Calculated properties

Ge1 S8 Sb4 (F-43m, no. 216) by r2SCAN → volume 26.6 Å³/atom
Cu4 Mn1 Ti1 Zn2 (P4/mmm, no. 123) by r2SCAN → volume 13.0 Å³/atom